Formula  Symmetry  Method  Conventional cell volume [Å³]  Number of formula units Z
Ni2PdSe4  Cmmm, #65  r2SCAN  252.3  2